CaHfSiO5 (space group C2/c) was studied in r2SCAN+U, scaled to measurement, where its Eem(Mn²⁺) from r²SCAN+U equals 1.99 eV.